First-principles data

GaAs2 in Pa-3, No. 205 by GGA-PBEsol (remark: without LO-TO splitting) → highest Γ-point phonon frequency 254 cm^-1
Fr2EuAgBr6 in Fm-3m, No. 225 by r²SCAN+rVV10 → magnitude of the Br quadrupole coupling constant 117 MHz, Br NQR frequency ν_NQR (highest line) 58.7 MHz
vivianite (Fe3(PO4)2·8H2O) by r²SCAN+U+rVV10 → EFG tensor eigenvalue V_zz for P 1.55 ×10²¹ V/m², electric field gradient asymmetry η at the phosphorus nucleus 0.34
SrGeTeO6 in P312, No. 149 by r²SCAN (remark: signs depend on the cell's orientation) → r22^el 0.41 pm/V, r41^el 0.00 pm/V